DFT results

At the r²SCAN + spin-orbit coupling level, monoclinic SbAsTe<sub>3</sub> (C2/m, no. 12) (remark: The undoped crystal's own electrons and holes change the coefficient by 10 μV/K or more up to 10¹⁸ per cm³ at 300 K, up to 10¹⁹ at 600 K and up to 10²⁰ at 900 K, and the second set's often at heavier doping and lower temperature too. Those values, of which some even have their sign reversed, hang on the gap, and on giving electrons and holes the same relaxation time. r2SCAN usually makes a gap too narrow. HSE06 gives these bands a gap of 0.35 eV) shows an intrinsic Seebeck coefficient along the least conductive principal axis at 300 K of 167 μV/K, an intrinsic Seebeck coefficient along the least conductive principal axis at 600 K of 152 μV/K and an intrinsic Seebeck coefficient along the least conductive principal axis at 900 K of 87 μV/K.

According to dielectric-dependent PBE0, a-Si<sub>0.8</sub>Hf<sub>0.2</sub>O<sub>1.71</sub>N<sub>0.19</sub> in contact with 3C-SiC (remark: a learned potential made the glass; this method failed its lab check) has a computed band-gap energy of the gate insulator of 7.557 eV.